Simulation summary

compound	symmetry	case	method	remark	result
orthorhombic KZn4(PO4)3	Pccn	-	DFT-r2SCAN	-	field gradient Vzz (K) -0.91 ×10²¹ V/m²; field gradient's asymmetry (K) 0.19; quadrupole coupling size (K) 1.32 MHz; highest NQR line (K) 0.665 MHz
monoclinic Au3Ag2In2	C2/m	-	BEEF-vdW	doubtful: it includes the strain energy of another functional's geometry	formation energy -0.01 eV per atom
trigonal TiTaSTe3	P3m1	on the lattice of ZrTaSTe3	rVV10	-	density of states within about 0.2 eV of the Fermi level 0.727 states/eV per atom
amorphous Sb27Ga17Ge6Te50	-	-	r2SCAN+rVV10	a learned potential made the glass	harmonic heat capacity (500 K) 0.219 J/(g K); harmonic heat capacity (600 K) 0.219 J/(g K)